Computed values

With r2SCAN+rVV10 shifted to the HSE06 gap, we obtain for Np2CeNa3Te6 [C2/m, no. 12] a computed offset of the absorption onset above the band gap of 0.53 eV, a threshold energy for direct absorption of 10 per micrometer of 2.19 eV, a coefficient of direct absorption for 589 nm light of 3.6 per μm and an ideal solar cell efficiency for a 0.5 μm thick absorber with direct absorption only of 16.6 %.
Calculations on Ag2S3 [Fdd2, no. 43] with r2SCAN+rVV10 shifted to the HSE06 gap yield a computed offset of the absorption onset above the band gap of 0.06 eV, a threshold energy for direct absorption of 10 per micrometer of 2.70 eV, a coefficient of direct absorption for 589 nm light of 3.6 per μm and an ideal solar cell efficiency for a 0.5 μm thick absorber with direct absorption only of 25.7 %.